r2SCAN+rVV10 gives Na₂TlBiSe₄ [P2/m, monoclinic] a formation energy of -0.75 eV per atom.
r²SCAN gives Sc₅SeS₅ [C2/m, monoclinic] a formation energy of -2.12 eV per atom.
r²SCAN predicts that LaYIn₄ [F4̄3m, cubic] has a formation energy of -0.54 eV per atom.
r2SCAN+rVV10 gives Ba₄RhAu [C2/c, monoclinic] a formation energy of -0.36 eV per atom.